Task: estimate the r²SCAN result for Ti substituting for Bi (site 2 of 2) in Ca2Bi2O7 in Imma (1 in 8) (remark: doubtful).
Answer: total magnetic moment per cell 1 μ_B